| Compound | Symmetry | Theory | Result |
|---|---|---|---|
| CsRbCdGe | Amm2, no. 38 | r²SCAN | unit-cell volume 634.7 Å³; number of formula units Z 4 |
| Hf2NBr2 | P-3m1 | r2SCAN+rVV10 | unit-cell volume (Z = 1) 94.95 Å³ |